Simulation summary

rhombohedral perovskite LaAlO3 | r²SCAN | valence-band hole effective mass within the ab plane: 1.9 mₑ | mh* along c: 1.6 mₑ
trigonal K3LiMo2O8 (space group P-3m1) | r²SCAN | valence-band hole effective mass within the ab plane: 3.5 mₑ | mh* along c: 16 mₑ
tetragonal Sr2CaBiP (space group P4/mmm) | r2SCAN+rVV10 | valence-band hole effective mass within the ab plane: 0.38 mₑ | mh* along c: 0.20 mₑ
triclinic C6H8N2O3 (space group P-1) | r2SCAN+rVV10 | effective mass of holes at 15° to the bc-plane normal: 1.6 mₑ | effective hole mass along a direction 16 degrees from the crystallographic b axis: 7.3 mₑ | mh at 8° to the (001) plane normal: 29 mₑ
orthorhombic K3TbGe3O8(OH)2 (space group Pnma) | r²SCAN | mh* along c: 9.5 mₑ | hole effective mass along a: 22 mₑ | b-axis hole effective mass: 42 mₑ
tetragonal KBa2Ta3O10 (space group P4/mmm) | r²SCAN | valence-band hole effective mass within the ab plane: 1.5 mₑ
hexagonal Ca6NiN5 (space group P63/mcm) | r²SCAN | valence-band hole effective mass within the ab plane: 4.5 mₑ | mh* along c: 5.7 mₑ
rhombohedral ZnSn(SO4)2 (space group R-3) | r²SCAN | valence-band hole effective mass within the ab plane: 2.2 mₑ | mh* along c: 2.9 mₑ